Compound	Space group	Functional	Remark	net magnetization [μ_B/atom]
Na2La3O(BO3)3	Cm	r2SCAN	-	0.00
Ca2N	I41/amd	r2SCAN	-	0.27
BaMn2H2	C2/m	r2SCAN	-	0.00
HgBF4	C2	r2SCAN	-	0.00
Na2V5O10	P1	r2SCAN+U	the magnetic order is undecided	0.41
Al7Se10	R32	HSE06	-	0.00
Ac3SbTe3	R3c	r2SCAN+rVV10	-	0.00
NbSb	P63/mmc	r2SCAN	-	0.00
LiZnP	R3m	r2SCAN	-	0.00
LiAl	Pm-3m	r2SCAN	-	0.00
NiCrO3	R-3	r2SCAN	-	0.00
PbCrO3	Pnma	r2SCAN+U	-	0.43